Calculated properties

Mg2RhNiSb2 [#72] by HISS => density of states N(E) averaged over approximately EF ± 0.4 eV 0.333 states/eV per atom
Zn3Sn3Se5Te [#12] by GGA-PBEsol => density of states N(E) averaged over approximately EF ± 0.4 eV 0.258 states/eV per atom
Cu4Ag2PdIn3Sn2 [#6], uniaxially strained by +2% along [001] by HSE12s => density of states N(E) averaged over approximately EF ± 0.4 eV 0.292 states/eV per atom
La4AsPSe2 [C2] by r²SCAN => density of states N(E) averaged over approximately EF ± 0.4 eV 0.406 states/eV per atom, mixing energy relative to La2AsSe and La2PSe in the C2/c structure 1.698 meV atom⁻¹
L12 MnNi3 [Pm-3m], Pb substituting for Mn, 1 in 8 by LDA => density of states N(E) averaged over approximately EF ± 0.4 eV 1.281 states/eV per atom, electron spin polarization in an energy window around EF 19.56 %, total magnetization of the cell 30.93 Bohr magnetons, largest local spin magnetic moment μ_spin 3.077 Bohr magnetons
TiRh4ZnCdAl [#99] by GGA-PBEsol => density of states N(E) averaged over approximately EF ± 0.4 eV 0.280 states/eV per atom
Ta2NbMo5 [#139], Ti-for-Nb substitution, 1/4 substitution by HSE => density of states N(E) averaged over approximately EF ± 0.4 eV 0.511 states/eV per atom
Ti2Ta2NbRu5 [#123], Fe-for-Ru substitution (13-fold site), 1/20 substitution by r²SCAN => density of states N(E) averaged over approximately EF ± 0.4 eV 0.560 states/eV per atom, electron spin polarization in an energy window around EF 0.37 %, total magnetization of the cell 2.656 Bohr magnetons, largest local spin magnetic moment μ_spin 2.269 Bohr magnetons
Ca2La2Ru [#123] by r²SCAN => density of states N(E) averaged over approximately EF ± 0.4 eV 0.907 states/eV per atom
Pd4AuAl [#12] by HSE => density of states N(E) averaged over approximately EF ± 0.4 eV 0.317 states/eV per atom
Cu2AuGaSe2S2 [#42], 1:1 superlattice by HSE => density of states N(E) averaged over approximately EF ± 0.4 eV 0.480 states/eV per atom
MnAu5 [Pmmn], spins ferromagnetic by r²SCAN => density of states N(E) averaged over approximately EF ± 0.4 eV 0.306 states/eV per atom, electron spin polarization in an energy window around EF -20.88 %, largest local spin magnetic moment μ_spin 4.277 Bohr magnetons
TaPd2 [#71], Sn-for-Ta substitution, 1/9 substitution by optB88-vdW => density of states N(E) averaged over approximately EF ± 0.4 eV 0.581 states/eV per atom
W3ReS8 [#187], +1.5% biaxial strain in (0001), no Poisson relaxation by GFN1-xTB (tight binding) (remark: doubtful: it relaxed to a cell whose proportions differ from the given one's by over 8%) => density of states N(E) averaged over approximately EF ± 0.4 eV 0.185 states/eV per atom, strain energy per atom 5.247 meV atom⁻¹, avg. in-plane stress (+ = tension) 3.285 GPa
PdNi7Ge4 [Pm], Cu substituting for Ni (site 2 of 7), 1 in 14 by GGA-PBEsol => density of states N(E) averaged over approximately EF ± 0.4 eV 0.462 states/eV per atom
CGe13 [#119] by GFN1-xTB (tight binding) => density of states N(E) averaged over approximately EF ± 0.4 eV 0.101 states/eV per atom